First-principles data

Crystal & Symmetry & Theory & Mean electron mass [m_e] \\
\hline
C5H4N2O3Se2 & P-1 & r2SCAN+D4 & 2.50 \\
Na2ZrBr6 & P-31m & r2SCAN+rVV10 & 4.60 \\